Task: estimate the r²SCAN+rVV10 result for tetragonal PaBr4 (I4_1/amd).
Answer: largest local spin moment inside an integration sphere 0.96 μ_B

Task: estimate the r²SCAN result for AlCr5S8 (F-43m).
Answer: effective density of states in the valence band at 300 K 1.6e+21 per cm³, energy separation to the next valence band of the same spin 0.00 eV and depth of the opposite-spin valence-band top below the VBM 1.48 eV

Q: What does r²SCAN+U+rVV10 give for trigonal Fe2AgCsI8 (P-3)?
A: The calculated energy gap is 1.2 eV.

Task: estimate the r²SCAN result for Sr11Mg2Si10 (C2/m).
Answer: bulk modulus 44 GPa

Q: What does r²SCAN with HSE06 band edges give for Ba vacancy in BaGe2 (Pnma) (site 4c at 0.01 0.25 0.19, in the growth that favours it most) (remark: further charges may be stable)?
A: The energy of defect formation with the Fermi level at the gap centre is 1.79 eV.

Task: estimate the GGA-PBEsol result for Mo2InC (P-6m2).
Answer: E_form 0.1 eV/atom

Q: What does r²SCAN give for NaBiSn2S4 (Fmm2)?
A: The bandgap calculated with spin–orbit coupling (SOC) is 0.00 eV.

Task: estimate the r²SCAN result for orthorhombic W2CSi (Pmc2_1).
Answer: crystal density 13.45 g/cm3, average nearest-neighbor distance 2.044 Å, cell length a 2.950 Å, b 4.578 Å, cell length c 7.455 Å and mean first-shell distance ⟨R⟩ for the W site 2.696 Å